Simulation summary

Calculations on ordered In0.5Sc0.5N in No. 160 with PET-OMat-S (machine-learned potential) yield an average volume per atom of 15 A^3/atom.

Calculations on BaSnSb2Te5 in No. 156 with HSE06+D3 yield a magnetic moment per atom of 0.0 μB/atom.